Calculated properties

With rev-vdW-DF2, we obtain for LuTe3 [Cmcm, orthorhombic] a conventional cell volume (16 atoms) of 466.6 Å³ and a volume per atom of 29.16 Å³.

With PET-OMAD-S (machine-learned potential), we obtain for GeSn2 [P-3m1, trigonal] a conventional cell volume of 183.8 Å³ and a number of atoms in the cell of 6.

With r²SCAN+rVV10, we obtain for Ba6PtS5 [C2/m, monoclinic] a conventional cell volume (Z = 2) of 779.8 Å³ and a volume per atom of 32.49 Å³.

Calculations on YbLuBeSi2 [Cmmm, orthorhombic] with r2SCAN yield a conventional cell volume (Z = 4) of 366.0 Å³ and a volume per atom of 18.30 Å³.

Calculations on BaCuZnGa [R3m, rhombohedral] with SevenNet-0 (machine-learned potential) yield a conventional cell volume (hexagonal axes) of 288.8 Å³ and a number of formula units Z of 3.

With r2SCAN, we obtain for Cs2Li2ZnF6 [R-3m] a conventional cell volume (hexagonal axes, Z = 3) of 529.3 Å³ and a volume per atom of 16.04 Å³.

Calculations on NaPu2Cl6 [P42/mnm] with r²SCAN+rVV10 yield a conventional cell volume (18 atoms) of 535.0 Å³ and a volume per atom of 29.72 Å³.

Calculations on Hf2Zr4Ni3Pt3Ge6 [P-4m2, tetragonal] with PBEsol yield a conventional cell volume (Z = 1) of 320.3 Å³.

Calculations on B2 ZrCo [Pm-3m] with r2SCAN (remark: not the ground state) yield a conventional cell volume of 33.06 Å³ and a number of formula units Z of 1.

Calculations on MgV2O3 [Immm, orthorhombic] with HSE06 yield a conventional cell volume of 116.8 Å³ and a number of atoms in the cell of 12.

With r2SCAN, we obtain for Heusler ScPd2Ga a conventional cell volume of 254.4 Å³ and a number of formula units Z of 4.

Calculations on Ni(NO3)2 [R-3, rhombohedral] with r²SCAN+U+rVV10 yield a conventional cell volume (hexagonal axes, 108 atoms) of 1153 Å³.

Calculations on InGaSe2 [Imma, orthorhombic] with PBEsol yield a conventional cell volume of 715.6 Å³, a number of formula units Z of 8 and a volume per atom of 22.36 Å³.

With PET-OMat-S (machine-learned potential), we obtain for Zr2Ti3Ni2 [C2/m, monoclinic] a conventional cell volume of 240.3 Å³ and a number of atoms in the cell of 14.

With PBEsol, we obtain for In2Al5P6As [R3m, rhombohedral] a conventional cell volume (hexagonal axes, Z = 3) of 929.9 Å³.

Calculations on Ag5Al [P-62m, hexagonal] with PBEsol yield a conventional cell volume (6 atoms) of 98.08 Å³ and a volume per atom of 16.35 Å³.